DFT results

Compound & Symmetry & Theory & Result \\
\hline
Na1 Nb2 O6 Ti1 & No. 123 & PBE & cell volume 125.6 Å³; number of formula units Z 1 \\
Co3 Y2 Zn14 & No. 166 & r2SCAN & volume of the unit cell (hexagonal axes, 57 atoms) 847.0 Å³ \\
Hf1 O6 Sn1 Sr2 & No. 123 & PBE & unit cell volume 140.9 Å³; number of formula units Z 1; volume per atom 14.09 Å³ \\
Li16In2S7 & I4/mmm & r2SCAN & unit-cell volume (50 atoms) 817.0 Å³ \\